crystal & space group & functional & result \\
\hline
hexaiododisilane & R$\bar{3}$, No. 148 & r2SCAN+rVV10 & conventional cell volume (hexagonal axes, Z = 6) 981.4 Å³ \\
InLi$_2$Rh & F$\bar{4}$3m, No. 216 & DFT (LDA) & conventional cell volume 233.3 Å³; number of atoms in the cell 16 \\
MgGaAlS3Se & Cm & MACE-MPA-0 (machine-learned potential) & conventional cell volume 660.1 Å³; number of atoms in the cell 28; volume per atom 23.57 Å³ \\
MgMnTe$_2$ & P$\bar{4}$m2, No. 115 & PET-OMat-S (machine-learned potential) & conventional cell volume 132.8 Å³; number of formula units Z 1 \\